Calculated properties

* FeCo$_4$Ni$_7$ (space group P$\bar{1}$), partner: MgO(001), face: (0 0 1): r2SCAN+rVV10 work of adhesion W$_{ad}$ on MgO(001) (r2SCAN+rVV10) 1.02 J m-2, r2SCAN+rVV10 wetting ratio with MgO(001) 0.20